Calculated properties

Task: estimate the HSE06 result for tetragonal Mg4CuGa [I422].
Answer: conventional cell volume (12 atoms) 232.6 Å³

Q: What does r²SCAN+rVV10 give for perovskite InCrO3?
A: The conventional cell volume is 208.2 Å³, the number of atoms in the cell is 20 and the volume per atom is 10.41 Å³.

Task: estimate the r²SCAN+rVV10 result for BaSbO2(OH)3 [P-1].
Answer: conventional cell volume (20 atoms) 223.8 Å³

Q: What does r²SCAN+rVV10 give for LiBaNpSe3 [Cmcm]?
A: The conventional cell volume is 657.6 Å³ and the number of formula units Z is 4.